DFT results

formula, space group, case, theory, remark, result
TaCl4 (tantalum tetrachloride), C2/m, holes, HSE06 + spin-orbit coupling, "The holes are so heavy that they may hop rather than move in bands, which the calculation assumes", thermopower at 300 K for a doping level of 1e+18 cm⁻³ 772 uV/K; thermopower at 300 K for a doping level of 1e+19 cm⁻³ 574 uV/K; thermopower at 300 K for a doping level of 1e+20 cm⁻³ 375 uV/K; thermopower at 300 K for a doping level of 1e+21 cm⁻³ 167 uV/K
Ag3TaTe4, P-43m, holes, HSE06 + spin-orbit coupling, -, thermopower at 300 K for a doping level of 1e+18 cm⁻³ 466 uV/K; thermopower at 300 K for a doping level of 1e+19 cm⁻³ 272 uV/K; thermopower at 300 K for a doping level of 1e+20 cm⁻³ 113 uV/K; thermopower at 300 K for a doping level of 1e+21 cm⁻³ 40 uV/K
BaP4Te2, Pnma, conduction electrons, r²SCAN + spin-orbit coupling, -, thermopower at 300 K for a doping level of 1e+18 cm⁻³ -430 uV/K; thermopower at 300 K for a doping level of 1e+19 cm⁻³ -240 uV/K; thermopower at 300 K for a doping level of 1e+20 cm⁻³ -102 uV/K; thermopower at 300 K for a doping level of 1e+21 cm⁻³ -48 uV/K
PbZrO3 (lead zirconium oxide), Imma, holes, r²SCAN + spin-orbit coupling, -, thermopower at 300 K for a doping level of 1e+18 cm⁻³ 532 uV/K; thermopower at 300 K for a doping level of 1e+19 cm⁻³ 336 uV/K; thermopower at 300 K for a doping level of 1e+20 cm⁻³ 159 uV/K; thermopower at 300 K for a doping level of 1e+21 cm⁻³ 61 uV/K
CuIn2PS2, I-4m2, holes, HSE06 + spin-orbit coupling, -, thermopower at 300 K for a doping level of 1e+18 cm⁻³ 517 uV/K; thermopower at 300 K for a doping level of 1e+19 cm⁻³ 326 uV/K; thermopower at 300 K for a doping level of 1e+20 cm⁻³ 173 uV/K; thermopower at 300 K for a doping level of 1e+21 cm⁻³ 64 uV/K
As2LaO2YZn2, P4mm, conduction electrons, r²SCAN + spin-orbit coupling, -, thermopower at 300 K for a doping level of 1e+18 cm⁻³ -359 uV/K; thermopower at 300 K for a doping level of 1e+19 cm⁻³ -174 uV/K; thermopower at 300 K for a doping level of 1e+20 cm⁻³ -59 uV/K; thermopower at 300 K for a doping level of 1e+21 cm⁻³ -38 uV/K
Ba2N2Si, Cmce, holes, r²SCAN + spin-orbit coupling, "The undoped crystal's own electrons and holes change the coefficient by 10 μV/K or more up to 10²⁰ per cm³ at 300 K, up to 10²⁰ at 600 K and up to 10²¹ at 900 K, and the second set's often at heavier doping and lower temperature too. Those values, of which some even have their sign reversed, hang on the overlap, and on giving electrons and holes the same relaxation time. r2SCAN can close a real gap", thermopower at 300 K for a doping level of 1e+18 cm⁻³ 3 uV/K; thermopower at 300 K for a doping level of 1e+19 cm⁻³ 12 uV/K; thermopower at 300 K for a doping level of 1e+20 cm⁻³ 72 uV/K; thermopower at 300 K for a doping level of 1e+21 cm⁻³ 11 uV/K
As2LaP, Pm, holes, r²SCAN + spin-orbit coupling, "The undoped crystal's own electrons and holes change the coefficient by 10 μV/K or more up to 10¹⁹ per cm³ at 300 K, up to 10²⁰ at 600 K and up to 10²¹ at 900 K, and the second set's often at heavier doping and lower temperature too. Those values, of which some even have their sign reversed, hang on the overlap, and on giving electrons and holes the same relaxation time. r2SCAN can close a real gap. HSE06 gives these bands no gap", thermopower at 300 K for a doping level of 1e+18 cm⁻³ -3 uV/K; thermopower at 300 K for a doping level of 1e+19 cm⁻³ 78 uV/K; thermopower at 300 K for a doping level of 1e+20 cm⁻³ 154 uV/K; thermopower at 300 K for a doping level of 1e+21 cm⁻³ 82 uV/K
O5Sn2W, P21/c, holes, HSE06, -, thermopower at 300 K for a doping level of 1e+18 cm⁻³ 687 uV/K; thermopower at 300 K for a doping level of 1e+19 cm⁻³ 488 uV/K; thermopower at 300 K for a doping level of 1e+20 cm⁻³ 291 uV/K; thermopower at 300 K for a doping level of 1e+21 cm⁻³ 101 uV/K
N2S3Sm4, C2/m, holes, HSE06, -, thermopower at 300 K for a doping level of 1e+18 cm⁻³ 502 uV/K; thermopower at 300 K for a doping level of 1e+19 cm⁻³ 307 uV/K; thermopower at 300 K for a doping level of 1e+20 cm⁻³ 136 uV/K; thermopower at 300 K for a doping level of 1e+21 cm⁻³ 30 uV/K
Ba(OH)Br·2H2O, P4/nmm, holes, r²SCAN + spin-orbit coupling, -, thermopower at 300 K for a doping level of 1e+18 cm⁻³ 696 uV/K; thermopower at 300 K for a doping level of 1e+19 cm⁻³ 498 uV/K; thermopower at 300 K for a doping level of 1e+20 cm⁻³ 302 uV/K; thermopower at 300 K for a doping level of 1e+21 cm⁻³ 129 uV/K
Cs2GeCl6 (cesium hexachlorogermanate), Fm-3m, holes, r²SCAN + spin-orbit coupling, -, thermopower at 300 K for a doping level of 1e+18 cm⁻³ 742 uV/K; thermopower at 300 K for a doping level of 1e+19 cm⁻³ 544 uV/K; thermopower at 300 K for a doping level of 1e+20 cm⁻³ 347 uV/K; thermopower at 300 K for a doping level of 1e+21 cm⁻³ 158 uV/K
GaO5ScSr2, Ima2, conduction electrons, r²SCAN + spin-orbit coupling, -, thermopower at 300 K for a doping level of 1e+18 cm⁻³ -398 uV/K; thermopower at 300 K for a doping level of 1e+19 cm⁻³ -208 uV/K; thermopower at 300 K for a doping level of 1e+20 cm⁻³ -66 uV/K
SeSiTh, I4/mmm, holes, r²SCAN + spin-orbit coupling, "The undoped crystal's own electrons and holes change the coefficient by 10 μV/K or more up to 10²⁰ per cm³ at 300 K, up to 10²¹ at 600 K and up to 10²¹ at 900 K, and the second set's often at heavier doping and lower temperature too. Those values hang on the overlap, and on giving electrons and holes the same relaxation time. r2SCAN can close a real gap. HSE06 gives these bands no gap", thermopower at 300 K for a doping level of 1e+21 cm⁻³ 30 uV/K
In2SiS3, P-1, holes, r²SCAN + spin-orbit coupling, -, thermopower at 300 K for a doping level of 1e+18 cm⁻³ 543 uV/K; thermopower at 300 K for a doping level of 1e+19 cm⁻³ 347 uV/K; thermopower at 300 K for a doping level of 1e+20 cm⁻³ 167 uV/K; thermopower at 300 K for a doping level of 1e+21 cm⁻³ 49 uV/K
K2Sn2S5, C2/c, holes, r²SCAN + spin-orbit coupling, -, thermopower at 300 K for a doping level of 1e+18 cm⁻³ 593 uV/K; thermopower at 300 K for a doping level of 1e+19 cm⁻³ 395 uV/K; thermopower at 300 K for a doping level of 1e+20 cm⁻³ 205 uV/K; thermopower at 300 K for a doping level of 1e+21 cm⁻³ 63 uV/K
H-type lanthanum disilicate, P-1, conduction electrons, r²SCAN + spin-orbit coupling, "The electrons are so heavy that they may hop rather than move in bands, which the calculation assumes", thermopower at 300 K for a doping level of 1e+18 cm⁻³ -854 uV/K; thermopower at 300 K for a doping level of 1e+19 cm⁻³ -655 uV/K; thermopower at 300 K for a doping level of 1e+20 cm⁻³ -457 uV/K; thermopower at 300 K for a doping level of 1e+21 cm⁻³ -257 uV/K
CsB3H8 (caesium octahydrotriborate), Cmcm, holes, r²SCAN + spin-orbit coupling, -, thermopower at 300 K for a doping level of 1e+18 cm⁻³ 782 uV/K; thermopower at 300 K for a doping level of 1e+19 cm⁻³ 583 uV/K; thermopower at 300 K for a doping level of 1e+20 cm⁻³ 385 uV/K; thermopower at 300 K for a doping level of 1e+21 cm⁻³ 187 uV/K
Ga4SnO8, C2/m, electrons, r²SCAN + spin-orbit coupling, -, thermopower at 300 K for a doping level of 1e+18 cm⁻³ -330 uV/K; thermopower at 300 K for a doping level of 1e+19 cm⁻³ -149 uV/K; thermopower at 300 K for a doping level of 1e+20 cm⁻³ -40 uV/K
AlMgO5P, P21/c, holes, r²SCAN + spin-orbit coupling, "The holes are so heavy that they may hop rather than move in bands, which the calculation assumes", thermopower at 300 K for a doping level of 1e+18 cm⁻³ 737 uV/K; thermopower at 300 K for a doping level of 1e+19 cm⁻³ 538 uV/K; thermopower at 300 K for a doping level of 1e+20 cm⁻³ 340 uV/K; thermopower at 300 K for a doping level of 1e+21 cm⁻³ 146 uV/K
CdMgTe2, P3m1, holes, HSE06 + spin-orbit coupling, -, thermopower at 300 K for a doping level of 1e+18 cm⁻³ 554 uV/K; thermopower at 300 K for a doping level of 1e+19 cm⁻³ 356 uV/K; thermopower at 300 K for a doping level of 1e+20 cm⁻³ 165 uV/K; thermopower at 300 K for a doping level of 1e+21 cm⁻³ 39 uV/K
CaMgPSbSr, Cmc21, conduction electrons, r²SCAN + spin-orbit coupling, -, thermopower at 300 K for a doping level of 1e+18 cm⁻³ -404 uV/K; thermopower at 300 K for a doping level of 1e+19 cm⁻³ -214 uV/K; thermopower at 300 K for a doping level of 1e+20 cm⁻³ -70 uV/K; thermopower at 300 K for a doping level of 1e+21 cm⁻³ -28 uV/K
KLaS2 (potassium lanthanum sulfide), R-3m, conduction electrons, HSE06 + spin-orbit coupling, -, thermopower at 300 K for a doping level of 1e+18 cm⁻³ -546 uV/K; thermopower at 300 K for a doping level of 1e+19 cm⁻³ -349 uV/K; thermopower at 300 K for a doping level of 1e+20 cm⁻³ -163 uV/K; thermopower at 300 K for a doping level of 1e+21 cm⁻³ -45 uV/K
Ba3CaO6Pd, R-3c, conduction electrons, r²SCAN + spin-orbit coupling, "The electrons are so heavy that they may hop rather than move in bands, which the calculation assumes", thermopower at 300 K for a doping level of 1e+18 cm⁻³ -757 uV/K; thermopower at 300 K for a doping level of 1e+19 cm⁻³ -558 uV/K; thermopower at 300 K for a doping level of 1e+20 cm⁻³ -361 uV/K; thermopower at 300 K for a doping level of 1e+21 cm⁻³ -171 uV/K